orthorhombic ordered Ba0.5Sr0.5Sn [Pmc21, #26] was studied in DFT-r2SCAN, where its energy above the hull (EAH) equals 27 meV atom⁻¹, its cohesive energy Ec equals 3.38 eV atom⁻¹, its Fermi-level density of states equals 0.34 per eV per atom, its band-structure Sommerfeld coefficient γ_band equals 1.62 mJ/(mol K²), its ρ equals 5.15 g/cm3 and its ΔEf with SOC equals -0.795 eV atom⁻¹.